Simulation summary

At the HSE06 level, a (100)-oriented surface of Ba2Pt3O8 (No. 12) (terminated by Ba over 3 O, from the bulk band edges) (remark: The ionisation energy lies outside the usual range, so it may be wrong) shows a surface EA of 0.1 eV.
At the PBEsol level, CoCu (No. 187) (pressure: 2 GPa) shows a density of states N(E) averaged over approximately E_F ± 0.2 eV of 1.061 states/eV per atom, an average v_F of 3.006 10⁵ m/s, a spin polarization P close to the Fermi level of -67.28 %, a maximum site-projected spin moment of 1.524 μ_B and an enthalpy difference with respect to the P3m1 structure of 96.94 meV/atom.
At the r²SCAN+rVV10 level, ordered Ba0.5Ca0.5Sb2 (No. 6) shows an electronic density of states at the Fermi level N(E_F) of 0.054 per eV per atom.
According to r²SCAN, ScMgCu2Ga2 (No. 164) has an EFG tensor eigenvalue V_zz for Ga of 13.2 ×10²¹ V/m², a η of the EFG at Ga of 0.00, a size of the Ga NMR quadrupolar coupling C_Q of 54.4 MHz and a highest zero-field quadrupole resonance frequency of the Ga nuclei of 27.2 MHz.
At the PBEsol+DMFT level, Sr substituting for Ba (site 2 of 2) in Ba4NiSbO8 (P2/m) (1 in 8) shows a largest local d moment surviving at long times in the paramagnet of 1.045 μ_B and a largest equal-time local magnetic moment of any d shell of 1.385 μ_B.
According to PET-MAD-S 1.6 (machine-learned potential), CaMg5Bi4 (No. 164) has a lowest q = 0 optical phonon frequency ν_opt (minus sign if imaginary) of 33.61 cm⁻¹, a κ_l,avg (300 K) of 1.083 W m⁻¹ K⁻¹, a κ_L perpendicular to c at 300 K of 1.074 W m⁻¹ K⁻¹, a lattice thermal conductivity parallel to c (300 K) of 1.102 W m⁻¹ K⁻¹ and an isotopically pure lattice thermal conductivity κ_pure at 300 K, averaged over x, y and z of 1.092 W m⁻¹ K⁻¹.
At the r²SCAN with HSE06 band edges level, a nitrogen-on-sulfur substitution (N_S) in wurtzite-stannite Cu2CdSiS4 (2a position (0, 0.71, 0.34), optimal growth conditions for forming this defect) (remark: further charges may be stable) shows a formation energy in the 0 charge state with the Fermi level at the valence band maximum of 2.58 eV and a formation energy in the -1 charge state with the Fermi level at the valence band maximum of 3.23 eV.
According to HSE06, Li2CaPbCl6 (No. 146) (+3% uniaxial deformation along [0001]) has a strain averaged over the two transverse directions of -0.452 %.
At the LDA level, Nb2RuMo (P4/mmm) shows a density of states N(E) averaged over approximately E_F ± 0.2 eV of 0.481 states/eV per atom and an average v_F of 4.020 10⁵ m/s.
According to r²SCAN, In8SbAs7 (F-43m) has a theoretical density of 5.54 g cm⁻³, a decomposition energy (negative if stable) of 13 meV/atom, a cohesive energy of 2.97 eV atom⁻¹ and an electronic density of states at the Fermi level N(E_F) of 0.00 per eV per atom.
At the r²SCAN+rVV10 level, Ca3YSb2 (Immm) shows a number of 4d electrons per yttrium atom in filled states of 2.4, an yttrium 4d band centre (filled states only, Fermi level at zero) of -2.00 eV, a number of 5s electrons per antimony atom in filled states of 1.7, an antimony 5s band centre (filled states only, Fermi level at zero) of -9.87 eV, a number of 5p electrons per antimony atom in filled states of 4.6 and an antimony 5p band centre (filled states only, Fermi level at zero) of -3.04 eV.
At the r²SCAN level, WFeCo (No. 74) shows a theoretical density of 13.3 g cm⁻³.
According to r²SCAN, SrAlGaSe4 (No. 40) (at the lattice parameters of BaAlGaSe4) has a lowest q = 0 optical phonon frequency ν_opt (minus sign if imaginary) of 34.11 cm⁻¹, a mean clamped-ion dielectric constant of 4.946 and a directionally averaged long-wavelength refractive index of 2.224.
At the r²SCAN+rVV10 with HSE06 band edges level, SiO2(110) (I-42d) covered by rhombohedral RbDyO2(10-14) (remark: 4f levels left out) shows a valence band offset E_v(film) − E_v(substrate) of 3.56 eV and a conduction band offset E_c(film) − E_c(substrate) of 0.77 eV.
At the r²SCAN level, V8Rh (No. 148) (spin-orbit: if heavy) shows a phonon-limited resistivity at 300 K along the most conductive direction (r2SCAN, with any spin-orbit correction) of 24.27 micro-ohm cm, a ratio of worst-direction to best-direction resistivity in r2SCAN, after any SOC correction of 1.17, a phonon-limited resistivity at 77 K from the Ziman formula (r2SCAN, including any spin-orbit correction) of 2.67 micro-ohm cm, a phonon-limited TCR at 300 K (r2SCAN, including any SOC correction) of 0.389 % per K, a Drude relaxation time at 300 K of 7.51 fs and an intraband plasma energy at the r2SCAN level of 5.05 eV.
According to r²SCAN+rVV10, KReH2Br8 (No. 2) has a formation energy of -0.6 eV atom⁻¹.
At the r²SCAN level, LaYO2Te (No. 107) shows a single-axis rms displacement u_rms (La, 0 K) of 0.033 Å, a single-axis rms displacement u_rms (Y, 0 K) of 0.037 Å, a single-axis rms displacement u_rms (O, 0 K) of 0.055 Å and a single-axis rms displacement u_rms (Te, 0 K) of 0.042 Å.
According to r²SCAN, CaAgIn5 (No. 123) (remark: metallic, and in good metals electrons carry most of the heat) has an electronic contribution to the thermal conductivity at 300 K (Wiedemann–Franz law) of 40 W m⁻¹ K⁻¹, a B/G of 3.03, a longitudinal speed of sound of 3.19 km/s, a shear sound velocity of 1.53 km/s, a mean sound velocity v_m of 1.72 km/s, a T_D of 175 K and a minimum lattice thermal conductivity κ_min of 0.41 W m⁻¹ K⁻¹.
At the r²SCAN+rVV10 level, Tl3Sm2TbS6 (C2/m) shows an energy separation between the two highest valence bands of 1.06 eV.
According to r²SCAN, the interface between crystalline NbRe and amorphous ZrO2 (remark: a learned potential made the glass) has a Φ_m,vac (separated metal slab) of 4.499 eV and an unrelaxed work of separation of 3.295 J/m2.
According to PBEsol, Hf4AuGa (No. 97) has a bulk resistivity × MFP, basal plane of 17.13 10⁻¹⁶ Ω m², a product of resistivity and electron mean free path along the c direction of 7.678 10⁻¹⁶ Ω m², a ν_VRH of 0.389, a polycrystalline longitudinal sound velocity of 3.587 km/s, a transverse sound velocity v_t of the polycrystalline aggregate of 1.527 km/s and a Debye temperature (elastic) of 190.6 K.
At the SOGGA level, Na2Hf3ZrN6 (Cm) (remark: doubtful: it includes the strain energy of another functional's geometry) shows a formation energy of -1.6 eV atom⁻¹.
According to HSE06, a sulfur vacancy defect (Vac_S) in BaCuScS3 (No. 63) (site (0, 0.37, 0.55), multiplicity 8, Wyckoff letter f) (remark: further charges may be stable) has a double donor level (+2/+1) above E_v of 1.14 eV, a double donor level (+2/+1) below E_c of 0.63 eV, a donor level (+1/0) above E_v of 1.37 eV and a donor level (+1/0) below E_c of 0.40 eV.
At the r²SCAN+rVV10 level, C12H10Br2O6 (No. 14) shows an electron density-of-states effective mass of 5.8 m0, an effective density of states in the conduction band at 300 K of 3.5e+20 cm^-3, a gap to the next-higher conduction band of 0.00 eV, a m_h of 5.3 m0, a m_h* (DOS) of 6.9 m0 and a N_v at 300 K of 4.5e+20 cm^-3.
According to r²SCAN, Sr2MgAu3Zn4 (No. 115) has an imaginary dielectric function ε_2 (interband only) at 3 eV of 4.7 and an imaginary dielectric function ε_2 (interband only) at 5 eV of 4.7.
According to r²SCAN, HfZrTiPd4As4 (No. 6) has an unscreened plasma frequency of 1.05 eV, a r.m.s. Fermi speed of 2.38 ×10⁵ m/s, a ρ_0λ product of 117 ×10⁻¹⁶ Ω m², a minimum plasma frequency of 0.81 eV, a maximum plasma frequency of 1.25 eV and a ρλ along the most favorable axis of 89.1 ×10⁻¹⁶ Ω m².
According to r²SCAN, the (001) surface of CeRu2B2 (Fddd) (ending in Ru over CeB2) has a μ_loc (topmost Ce atoms) of 0.02 μ_B.
According to r²SCAN, Nd8CoGa3 (No. 186) has an EFG tensor eigenvalue V_zz for Co of 1.56 ×10²¹ V/m², a η of the EFG at Co of 0.00, a size of the Co NMR quadrupolar coupling C_Q of 15.8 MHz, a highest zero-field quadrupole resonance frequency of the Co nuclei of 3.39 MHz, an EFG tensor eigenvalue V_zz for Ga of 2.73 ×10²¹ V/m² and a η of the EFG at Ga of 0.92.
According to r²SCAN+rVV10, Im-3m Fe(100) on Pm-3m ZrRh3(100) has a work of separation W_sep of 5.81 J/m2, a shortest nearest-neighbor distance across the interface of 2.51 Å and a ΔΦ (film relative to the substrate) of -0.87 eV.
At the LDA+U level, H6VO3F3 (No. 160) shows a theoretical bandgap energy of 1.7 eV.
According to r²SCAN, LiSmGe2 (No. 62) has a reflectivity for light of wavelength 450 nm of 46 %, a reflectivity for light of wavelength 550 nm of 46 %, a reflectivity for light of wavelength 633 nm of 45 % and a reflectivity for light of wavelength 650 nm of 44 %.
At the r²SCAN level, Sr2Pd3Au (No. 166) shows an EFG tensor eigenvalue V_zz for Sr of 0.19 ×10²¹ V/m², a η of the EFG at Sr of 0.00, a size of the Sr NMR quadrupolar coupling C_Q of 1.39 MHz, a highest zero-field quadrupole resonance frequency of the Sr nuclei of 0.232 MHz, an EFG tensor eigenvalue V_zz for Pd of -11.8 ×10²¹ V/m² and a η of the EFG at Pd of 0.10.